DFT results

[r²SCAN] Y4IrAu3 (P4/mmm): convex hull distance ΔE_hull = 34 meV per atom, E_coh = 5.14 eV atom⁻¹, DOS at EF = 0.59 per eV per atom, bare Sommerfeld coefficient = 11.12 mJ/(mol K²), theoretical density = 10.63 g/cm3, ΔEf with SOC = -0.916 eV atom⁻¹
[PBEsol+DMFT] Nb2LaO6 (C2/m, monoclinic): γel = 1.989 mJ/(mol K²)
[r²SCAN] Sc2YAs3 (Immm, orthorhombic): convex hull distance ΔE_hull = 26 meV per atom, E_coh = 5.11 eV atom⁻¹, DOS at EF = 0.10 per eV per atom, bare Sommerfeld coefficient = 1.38 mJ/(mol K²), theoretical density = 5.09 g/cm3
[r²SCAN] zirconium dialuminide (ZrAl2) (P6_3/mmc, hexagonal): convex hull distance ΔE_hull = 0.0 meV per atom, E_coh = 4.89 eV atom⁻¹, DOS at EF = 0.24 per eV per atom, bare Sommerfeld coefficient = 1.71 mJ/(mol K²), theoretical density = 4.57 g/cm3 [lab value: ZrAl2 (C14, MgZn2 type Laves phase, P63/mmc): density 4.56 g/cm³ (calculated from X-ray cell)]
[r²SCAN] La2(HPO3)3·2H2O (P-1, triclinic): 50 K vibrational entropy = 32 J/(mol K), 100 K vibrational entropy = 110 J/(mol K), 200 K vibrational entropy = 260 J/(mol K), 298 K vibrational entropy = 377 J/(mol K), 600 K vibrational entropy = 649 J/(mol K), 1000 K vibrational entropy = 888 J/(mol K)
[r²SCAN] YPtGa4 (P-1): convex hull distance ΔE_hull = 95 meV per atom, E_coh = 4.15 eV atom⁻¹, DOS at EF = 0.26 per eV per atom, bare Sommerfeld coefficient = 3.66 mJ/(mol K²), theoretical density = 8.53 g/cm3, ΔEf with SOC = -0.618 eV atom⁻¹
[r²SCAN+rVV10] La2BaSe4 (I-42d, tetragonal): CV at 50 K = 78.4 J/(mol K), CV at 100 K = 137.2 J/(mol K), CV at 200 K = 163.8 J/(mol K), CV at 298 K = 169.4 J/(mol K), CV at 600 K = 173.6 J/(mol K), CV at 1000 K = 174.3 J/(mol K)
[r²SCAN] AlPt6Ba2P (R-3m, rhombohedral): convex hull distance ΔE_hull = 36 meV per atom, E_coh = 5.43 eV atom⁻¹, DOS at EF = 0.31 per eV per atom, bare Sommerfeld coefficient = 7.4 mJ/(mol K²), theoretical density = 11.84 g/cm3, ΔEf with SOC = -0.869 eV atom⁻¹
[PET-OMAD-S (machine-learned potential)] ordered BaS0.5Se0.5 (R-3m, rhombohedral): lowest optical phonon frequency at Γ (imaginary shown as negative) = 71.13 1/cm, coefficient of linear expansion at room temperature averaged over the three principal axes = 15.25 ×10⁻⁶ K⁻¹, basal-plane linear expansion coefficient α⊥ at room temperature = 12.39 ×10⁻⁶ K⁻¹, αc at room temperature = 20.99 ×10⁻⁶ K⁻¹, macroscopic Grüneisen parameter at room temperature = 1.554, Cp (300 K) = 49.64 J/(mol K)
[harmonic phonons in HSE06 (as a correction to r²SCAN's)] CuLiS2 (Pnnm, orthorhombic), element: Cu: ω_upper/ω_lower of the lowest phonon gap (HSE06, 1 if none) = 1.08, zero-point vibrational energy calculated with HSE06 = 41.0 meV per atom, S_vib (298 K, HSE06) = 113.2 J/(mol K), CV (298 K, harmonic, HSE06) = 89.2 J/(mol K), average vibrational frequency of Cu (HSE06) = 196 1/cm, HSE06 mean force constant of Cu = 212 N/m
[r²SCAN+rVV10] HfCaSe3 (P6_3/mmc, hexagonal): convex hull distance ΔE_hull = 359 meV per atom, E_coh = 4.90 eV atom⁻¹, DOS at EF = 0.05 per eV per atom, bare Sommerfeld coefficient = 0.55 mJ/(mol K²), theoretical density = 5.76 g/cm3, ΔEf with SOC = -1.503 eV atom⁻¹
[PBEsol+DMFT] Fe6GaGe (Amm2): γel = 213.44 mJ/(mol K²)